Calculated properties

formula & space group & method & result \\
\hline
Nb$_{4}$SnB$_{3}$ & P6$_{3}$/mmc & r2SCAN meta-GGA & energy above the convex hull 91 meV/atom; E$_{coh}$ 6.53 eV/atom; electronic density of states at the Fermi level N(E$_{F}$) 0.23 per eV per atom; γ$_{band}$ 4.24 mJ/(mol K²); mass density 7.58 g cm⁻³; formation energy E$_{f}$ calculated with spin–orbit coupling (SOC) -0.589 eV/atom \\
W$_{2}$MoSi$_{2}$C$_{5}$ & P3m1 & PBEsol+DMFT & Sommerfeld constant 10.53 mJ/(mol K²) \\
KH2C10O8S4 & P-1 & r2SCAN meta-GGA & energy above the convex hull 212 meV/atom; E$_{coh}$ 5.26 eV/atom; electronic density of states at the Fermi level N(E$_{F}$) 0.10 per eV per atom; γ$_{band}$ 5.8 mJ/(mol K²); mass density 2.01 g cm⁻³ \\
Ag3F8 & P21/c & r2SCAN meta-GGA & constant-volume heat capacity (Cv, 50 K) 64 J/(mol K); constant-volume heat capacity (Cv, 100 K) 129 J/(mol K); constant-volume heat capacity (Cv, 200 K) 202 J/(mol K); constant-volume heat capacity (Cv, 298 K) 234 J/(mol K); constant-volume heat capacity (Cv, 600 K) 263 J/(mol K); constant-volume heat capacity (Cv, 1000 K) 270 J/(mol K) \\